DFT-r2SCAN gives K$_{2}$Zn$_{3}$Se$_{4}$O$_{12}$ [#15] a heat capacity C$_{v}$ at 50 K of 118 J/(mol K), a heat capacity C$_{v}$ at 100 K of 227 J/(mol K), a heat capacity C$_{v}$ at 200 K of 346 J/(mol K), a heat capacity C$_{v}$ at 298 K of 412 J/(mol K), a heat capacity C$_{v}$ at 600 K of 487 J/(mol K) and a heat capacity C$_{v}$ at 1000 K of 508 J/(mol K).
PBEsol+DMFT gives AlMo [#51] a γ of 2.912 mJ/(mol K²).